## Hf2V2WO12 [Pbcn]
r²SCAN results
volume: 17.4 Å³/atom

## Bi3SbTe6 [R-3m]
r²SCAN+rVV10 results
quadrupole coupling size (Sb): 6.67 MHz
highest NQR line (Sb): 2.00 MHz

## Bi2Se3 [P31c], -1% biaxial strain parallel to (10-10)
GGA-PBEsol results
energy relative to the unstrained cell: 0.914 meV/atom
mean in-plane stress, positive in tension: -0.507 GPa

## Sc2PtSi3 [Fmmm]
r²SCAN results
electrons per atom (filled shells, Sc 3d): 1.9
band centre from the Fermi level (filled shells, Sc 3d): -2.33 eV
electrons per atom (filled shells, Pt 5d): 9.0
band centre from the Fermi level (filled shells, Pt 5d): -4.49 eV
electrons per atom (filled shells, Si 3p): 3.1
band centre from the Fermi level (filled shells, Si 3p): -4.11 eV

## Y2Ga2Sn [Cmmm]
r²SCAN results
states at Fermi level with spin-orbit coupling: 0.47 per eV per atom

## Ni4AuGa3 [P4/mmm]
r²SCAN results
width of hyperbolic range: 0.00 eV
mean interband ε2 from 800 to 2500 nm: 33

## MnPd6Al [P4/mmm]
r²SCAN results
plasma frequency: 5.13 eV
rms Fermi velocity: 4.27 ×10⁵ m/s
resistivity times mean free path: 9.57 ×10⁻¹⁶ Ω m²
lowest plasma frequency: 5.01 eV
highest plasma frequency: 5.19 eV
resistivity times mean free path along best axis: 9.56 ×10⁻¹⁶ Ω m²

## K2PdO2 [Immm], (001) surface
r²SCAN results
surface ionization energy: 1.30 eV

## BaSr2As2 [P-3m1], barium antisite on the strontium site
r²SCAN+rVV10 with HSE06 band edges results
transition level above valence band (+1/0): 0.11 eV
transition level below conduction band (+1/0): 1.91 eV

## amorphous Si80Ba20 oxide
r²SCAN+rVV10 results
remark: a learned potential made the glass
density: 3.007 g/cm³
Young's modulus: 55.803 GPa
mean coordination of the cations: 4.564
mean bond length: 1.978 Å
formation energy: -3.046 eV/atom

## Ba3Ag2Te4 [C2/m], p-type conduction
HSE06 + SOC results
Seebeck coefficient at 900 K (doping 1e+18 per cm³): 643 μV/K
Seebeck coefficient at 900 K (doping 1e+19 per cm³): 446 μV/K
Seebeck coefficient at 900 K (doping 1e+20 per cm³): 257 μV/K
Seebeck coefficient at 900 K (doping 1e+21 per cm³): 97 μV/K

## Ca(SCN)2 [C2/c], calculated at 300 K
r²SCAN results
median speed (heat carriers): 2.7 km/s
median lifetime (heat carriers): 3.0 ps

## Sc2Hf3Si3 [P6_3/mcm]
r²SCAN results
magnetic moment: 0.00 μB/atom

## Ba2CmMoO6 [P-1]
r²SCAN+U shifted to the HSE06 gap results
theoretical onset above band gap: 0.80 eV
onset of direct absorption at 10 per μm: 2.76 eV
direct absorption at 589 nm: 3.8 per μm
efficiency of an ideal solar cell 0.5 μm thick by direct absorption: 17.4 %

## TiMo3 [Immm]
r²SCAN results
smallest cell that fits GaN(0001) within 2%: 70 Å²
strain at the best simple match to GaN(0001): 3.5 %

## Ti2Pt [I4/mmm]
PET-OMat-S (machine-learned potential) results
volume: 16.0 Å³/atom

## KH2F3 [C2/c]
r²SCAN results
energy above hull: 10 meV/atom
cohesive energy: 3.55 eV/atom
density: 2.26 g/cm³
experiment: KH2F3 (phase not stated): density = 2.06 g/cm³

## AgCu2I4 [P-42m]
HSE results
shear modulus (Hill average): 6.16 GPa
Young's modulus (Hill average): 16.73 GPa
elastic constant C11: 26.72 GPa
elastic constant C12: 17.83 GPa
elastic constant C13: 16.97 GPa
elastic constant C33: 21.63 GPa

## Na2ScInO4 [P2/m]
r²SCAN results
mean Bader charge (Na): 0.86 e
mean Bader charge (Sc): 2.07 e
mean Bader charge (In): 1.87 e
mean Bader charge (O): -1.42 e

## Ag4OF3 [C2/m]
r²SCAN results
states at the Fermi level: 0.33 per eV per atom

## ordered InSb0.125As0.875 [F-43m]
r²SCAN+rVV10 results
specific heat at 300 K: 0.244 J/(g K)

## alpha-Al2O3 [R-3c], C on Al's site next to interstitial H
PBE0 results
remark: C_Al–H_i(-2) has rearranged away from the named sites
metastable transition level above valence band (-1/-2): 6.04 eV

## cubic TiW (110) [bcc (110)]/t-ZrO2 (100)
r²SCAN+rVV10 results
remark: this method failed a lab check: work of separation
work of separation: 2.29 J/m²

## LaMoO4Br [Pc]
r²SCAN results
spontaneous polarisation: 34.7 μC/cm²
switching barrier upper bound: 39.8 meV/atom
polar well depth upper bound: 2.1 meV/atom
ideal switching field upper bound: 41.3 MV/cm
non-polar reference's energy above the crystal: 2.1 meV/atom